DFT results

r²SCAN gives tetragonal intermetallic V4Mo3Tc [I4/mmm] an E_form of -0.22 eV atom⁻¹.